Hg5S3Te2 (R3m) by Stillinger-Weber (force field) -> volume of the unit cell (hexagonal axes) 844.3 Å³, number of formula units Z 3
Pb2SeCTe5 (P3m1) by rev-vdW-DF2 -> unit-cell volume (Z = 1) 258.3 Å³, volume per atom 28.69 Å³
CrNbCN (R3m) by DFT (PBEsol) -> volume of the unit cell (hexagonal axes, Z = 3) 116.7 Å³, volume per atom 9.721 Å³
Mg2ZnCdTe4 (I-4, #82) by DFT (PBEsol) -> unit cell volume 514.8 Å³, number of atoms in the cell 16, volume per atom 32.17 Å³
FeIn4 (Im-3m, #229) by TPSS -> unit-cell volume (10 atoms) 231.3 Å³, volume per atom 23.13 Å³
CsLi2TaS4 (I-42m, #121) by r2SCAN meta-GGA -> cell volume V (Z = 2) 423.4 Å³
cubic LaTiO3 (Pm-3m) by revPBE -> conventional cell volume 62.94 Å³, number of formula units Z 1, volume per atom 12.59 Å³
C3Ge2Si (P3m1, #156) by PET-OMat-S (machine-learned potential) -> volume of the unit cell (6 atoms) 69.59 Å³